Calculated properties

r²SCAN gives Bi1 F6 O4 V3 (space group I4/mmm, No. 139) a magnetic moment of 0.00 μB per formula unit. r²SCAN predicts that S2 Sc4 Te1 (space group Cmcm, No. 63) has a magnetic moment of 0.00 μB per formula unit. r²SCAN gives As1 N1 V3 (space group Cmcm, No. 63) a magnetic moment of 0.00 μB per formula unit. HSE06 gives In2(CN2)3 (space group R-3c) a magnetic moment of 0.00 μB per formula unit. r²SCAN gives C1 F2 Sc2 (space group P-3m1, No. 164) a magnetic moment of 0.00 μB per formula unit. HSE06+D3 gives I1 S1 Sc1 (space group Pmmn, No. 59) a magnetic moment of 0.00 μB per formula unit. optB88-vdW predicts that S3 Se1 V1 W1 (space group P3m1, No. 156) (remark: another spin order may be lower) has a magnetic moment of 0.83 μB per formula unit. r²SCAN gives NaCuVF6 (space group P42nm) a magnetic moment of 0.00 μB per formula unit. PBEsol+SOC gives Al2 Mn1 Ti1 (space group P4/mmm, No. 123) a magnetic moment of 2.58 μB per formula unit. GGA-PBEsol gives Co2FeAl4 (space group I4mm) (remark: another spin order may be lower) a magnetic moment of 2.79 μB per formula unit. r2SCAN+D4 predicts that Bi1 I1 O4 (space group Pca21, No. 29) has a magnetic moment of 0.00 μB per formula unit. r²SCAN predicts that La4 O6 Te3 Y2 (space group I4/mmm, No. 139) has a magnetic moment of 0.00 μB per formula unit. r2SCAN+D4 gives F1 Lu1 Se1 (space group Cmcm, No. 63) a magnetic moment of 0.00 μB per formula unit. HSEsol predicts that Al2 Be1 Ca1 Li2 N4 (space group Pc, No. 7) has a magnetic moment of 0.00 μB per formula unit. r2SCAN+U gives F15 Sc3 V2 (space group Pm, No. 6) a magnetic moment of 0.00 μB per formula unit. r2SCAN+rVV10 predicts that ErH2(BH4) (space group Pmmn) (remark: 4f moments left out) has a magnetic moment of 0.00 μB per formula unit. GGA-PBEsol predicts that Fe2 Pt5 Zn1 (space group I4/mmm, No. 139) (remark: another spin order may be lower) has a magnetic moment of 6.60 μB per formula unit. r2SCAN+rVV10 predicts that LaPuO2I2 (space group P4mm) has a magnetic moment of 0.00 μB per formula unit. r2SCAN+rVV10 gives Ge2 N3 Na1 (space group Cmc21, No. 36) a magnetic moment of 0.00 μB per formula unit. r2SCAN+rVV10 predicts that Cr2 Se6 Zn1 Zr1 (space group Cm, No. 8) (remark: the magnetic order is undecided) has a magnetic moment of 6.0 μB per formula unit. r²SCAN gives Fe1 Ir2 Mg2 (space group I4/mmm, No. 139) a magnetic moment of 0.00 μB per formula unit. r²SCAN gives Li2 N2 W1 (space group P63/mmc, No. 194) a magnetic moment of 0.00 μB per formula unit. r2SCAN+rVV10 predicts that Nb1 S4 W1 (space group Pm, No. 6) has a magnetic moment of 0.00 μB per formula unit. optB88-vdW gives Ag1 Al2 Co2 Cu1 Ni2 (space group Cmmm, No. 65) (remark: another spin order may be lower) a magnetic moment of 1.59 μB per formula unit.